Calculated properties

| Compound | Symmetry | Method | Remark | Formation energy [eV per atom] |
|---|---|---|---|---|
| rhombohedral PbSb2Te4 | R-3m, No. 166 | LAK | doubtful: it includes the strain energy of another functional's geometry | -0.1 |
| cubic MoMgSrRaO6 | F-43m, No. 216 | MS0 | - | -2.8 |
| orthorhombic CrV2Ti | Immm, No. 71 | r²SCAN | - | 0.1 |
| tetragonal Ba4RbF10 | I4/mmm, No. 139 | r²SCAN | - | -3.7 |